First-principles data

Q: What does r2SCAN give for Y<sub>2</sub>S<sub>2</sub>Te (space group Immm)?
A: The wavenumber of the lowest-lying optical phonon at the Brillouin zone centre (negative if imaginary) is 40.58 cm-1.

Q: What does PBEsol give for TiCo<sub>2</sub>Sn intermetallic (space group Fm-3m) (in the HfCo<sub>2</sub>Sn lattice)?
A: The wavenumber of the lowest-lying optical phonon at the Brillouin zone centre (negative if imaginary) is 169.9 cm-1.

Task: estimate the MACE-MPA-0 (machine-learned potential) result for Sn<sub>4</sub>C<sub>2</sub>AsSe (space group P-6m2).
Answer: wavenumber of the lowest-lying optical phonon at the Brillouin zone centre (negative if imaginary) 42.71 cm-1

Task: estimate the PBEsol result for LaNi<sub>3</sub>Cu<sub>2</sub> intermetallic (space group P6/mmm) ((0001)-plane biaxial strain: +1.2%).
Answer: wavenumber of the lowest-lying optical phonon at the Brillouin zone centre (negative if imaginary) 54.80 cm-1

Task: estimate the HSE06 result for Pb<sub>3</sub>Sn<sub>2</sub>SeTe<sub>4</sub> (space group R-3m) ((11-20)-plane biaxial strain: +0.8%).
Answer: wavenumber of the lowest-lying optical phonon at the Brillouin zone centre (negative if imaginary) -34.23 cm-1

Task: estimate the r2SCAN result for Rb2Ag2HfS4 (space group C222).
Answer: wavenumber of the lowest-lying optical phonon at the Brillouin zone centre (negative if imaginary) 25.18 cm-1

Q: What does PET-OMAD-S (machine-learned potential) give for TiSiSe (space group P4/nmm) (in the ZrSiSe lattice)?
A: The wavenumber of the lowest-lying optical phonon at the Brillouin zone centre (negative if imaginary) is 100.1 cm-1.

Task: estimate the r2SCAN result for the iron palladium carbide Fe<sub>3</sub>PdC (space group Pm-3m).
Answer: wavenumber of the lowest-lying optical phonon at the Brillouin zone centre (negative if imaginary) 149.2 cm-1